Simulation summary

| Formula | Space group | System | Theory | Result |
|---|---|---|---|---|
| CrB-type VB | Cmcm | - | optB88-vdW | wavenumber of the lowest-lying optical phonon at the Brillouin zone centre (negative if imaginary) 263.9 1/cm |
| WC-type MoN | P-6m2 | +1.5% shear strain between [1-100] and [11-20] | r²SCAN | wavenumber of the lowest-lying optical phonon at the Brillouin zone centre (negative if imaginary) 497.2 1/cm |
| RbCsTe | P4/nmm | biaxially strained by +1.5% in the (001) plane | PBEsol+D3(BJ)-ATM | wavenumber of the lowest-lying optical phonon at the Brillouin zone centre (negative if imaginary) 40.60 1/cm; ⟨ε∞⟩ 3.655; static refractive index n(0) averaged over directions 1.912; Δn (ne − no) -0.004 |
| AlAgRu4Mo2 | R-3m | uniaxially strained by -1.2% along [0001] | PET-OMat-S (machine-learned potential) | wavenumber of the lowest-lying optical phonon at the Brillouin zone centre (negative if imaginary) 112.3 1/cm |
| ordered LiBr0.2I0.8 | I4/mmm | - | PET-MAD-S 1.6 (machine-learned potential) | wavenumber of the lowest-lying optical phonon at the Brillouin zone centre (negative if imaginary) -118.2 1/cm |
| Mo5Lu | P4/mmm | - | PET-OMAD-S (machine-learned potential) | wavenumber of the lowest-lying optical phonon at the Brillouin zone centre (negative if imaginary) 75.53 1/cm |
| BeHgMgS3 | Imm2 | - | HSE | wavenumber of the lowest-lying optical phonon at the Brillouin zone centre (negative if imaginary) 43.25 1/cm |
| Ag2Cu2TiTe4 | I-42m | -1.5% biaxial strain in the (001) plane | GGA-PBEsol | wavenumber of the lowest-lying optical phonon at the Brillouin zone centre (negative if imaginary) 45.60 1/cm |
| ordered Mg2.5Zn0.5Ag2 | P4/mmm | - | PET-OMat-S (machine-learned potential) | wavenumber of the lowest-lying optical phonon at the Brillouin zone centre (negative if imaginary) 51.53 1/cm |
| cubic NO2 | Im-3 | - | r2SCAN+D3(BJ) | wavenumber of the lowest-lying optical phonon at the Brillouin zone centre (negative if imaginary) 60.92 1/cm |
| InBiO2S | P4mm | - | GGA-PBEsol | wavenumber of the lowest-lying optical phonon at the Brillouin zone centre (negative if imaginary) 80.32 1/cm; ⟨ε∞⟩ 7.118; static refractive index n(0) averaged over directions 2.668; Δn (ne − no) -0.256 |
| SiTe2 | Ibam | -1.5% biaxial strain in the (001) plane | rVV10 | wavenumber of the lowest-lying optical phonon at the Brillouin zone centre (negative if imaginary) 51.11 1/cm |
| AlCo3Zr2 | R-3m | - | GGA-PBEsol | wavenumber of the lowest-lying optical phonon at the Brillouin zone centre (negative if imaginary) 88.56 1/cm |
| ZnO2 | Pa-3 | - | GGA-PBEsol | wavenumber of the lowest-lying optical phonon at the Brillouin zone centre (negative if imaginary) 127.0 1/cm |
| CuHf3 | P4/mmm | lattice fixed to that of Hf3Pd | GGA-PBEsol | wavenumber of the lowest-lying optical phonon at the Brillouin zone centre (negative if imaginary) 82.86 1/cm; ρab (phonon-limited, 300 K) 41.61 μΩ-cm; c-axis ρe-ph at 300 K 79.55 μΩ-cm; electron-phonon interaction constant lambda 0.667; electronic mean free path at T = 300 K 2.705 nm |
| LiHS | Ama2 | lattice fixed to that of LiHSe | DFT-LDA | wavenumber of the lowest-lying optical phonon at the Brillouin zone centre (negative if imaginary) 122.5 1/cm; ⟨ε∞⟩ 3.174; static refractive index n(0) averaged over directions 1.782 |